First-principles data

KNa$_{2}$YCl$_{6}$ (#146); DFT (PBEsol); Voigt–Reuss–Hill shear modulus: 7.11 GPa; modulus of elasticity (Hill average): 18.91 GPa; elastic modulus C$_{11}$: 28.53 GPa; elastic modulus C$_{12}$: 15.97 GPa; elastic modulus C$_{13}$: 13.36 GPa